First-principles data

Formula; Symmetry; Case; Method; Remark; Result; experiment
cubic CuRuNb2; Fm-3m; -; PET-OMat-S (machine-learned potential); -; heat of formation 0.1 eV/atom; -
orthorhombic GaAuTi; Immm; -; r2SCAN; -; "absolute value of the nuclear quadrupole coupling constant of gallium 35.5 MHz; highest nuclear quadrupole resonance frequency of gallium 18.3 MHz"; -
15R-ZnS; R3m; -; r2SCAN; -; bulk modulus 78 GPa; ZnS (zincblende, F-43m): bulk modulus = 77 GPa
BeAl2S4; I-42m; -; r2SCAN; -; "zz component of the Be electric-field-gradient tensor in its principal axis system -0.062 ×10²¹ V/m²; asymmetry parameter of the electric field gradient at Be 0.00; absolute value of the nuclear quadrupole coupling constant of beryllium 0.080 MHz; highest nuclear quadrupole resonance frequency of beryllium 0.040 MHz; zz component of the Al electric-field-gradient tensor in its principal axis system 0.27 ×10²¹ V/m²; asymmetry parameter of the electric field gradient at Al 0.00"; -
Tm6Ni3Zn2; I4/mmm; -; r2SCAN; -; "calculated density 9.87 g/cm3; energy relative to the most stable decomposition products 36 meV/atom; electronic DOS g(EF) 0.69 per eV per atom"; -
hexagonal V2Hf3Ge3; P6_3/mcm; -; r2SCAN; -; N(EF) with SOC 0.38 per eV per atom; -
monoclinic TlSbSe2; P2_1/c; -; r2SCAN+rVV10; -; "calculated density 6.78 g/cm3; energy relative to the most stable decomposition products 8 meV/atom; E_coh 3.00 eV/atom"; -
monoclinic Bi2Pd3Se; C2/c; -; HSE06; -; calculated SOC-corrected band gap 0.00 eV; -
rhombohedral Cd4SSe2Te; R3m; -; r2SCAN+SOC; -; cell volume per atom 29 Å3/atom; -
SrSc2F8; C2/m; La on Sr's site, in the growth that favours it most; r2SCAN with HSE06 band edges; further charges may be stable; formation energy ΔEf with the Fermi level at the center of the bandgap -2.73 eV; -
tetragonal Al3BaLiN4; P4_2/m; -; r2SCAN; -; energy relative to the most stable decomposition products 38 meV/atom; -
YS2; C2/m; electrons; r2SCAN + spin-orbit coupling; -; maximum S²σ/τ at 300 K for abs(S) ≥ 100 μV/K 4.0 ×10¹⁰ W/(m K² s); -
monoclinic Zn2HgCdTe4; Cm; uniaxial strain ε = +2% along [100]; DD-RSH-CAM; -; calculated minimum vertical band gap 1.370 eV; -
cubic InAuZr; F-43m; C incorporated on the In sublattice (C_In), at the allowed chemical potentials that minimize its formation energy; r2SCAN with HSE06 band edges; -; formation energy ΔEf with the Fermi level at the center of the bandgap 5.86 eV; -
monoclinic Sr2FeB2O6; C2/m; -; r2SCAN+U; -; "me* at 7° from the ab-plane normal 1.9 mₑ; electron mass 7° off the a-axis 2.3 mₑ; me* along b 4.2 mₑ"; -
InGeIrO6; P-31c; -; r2SCAN; -; calculated energy band gap 0.1 eV; -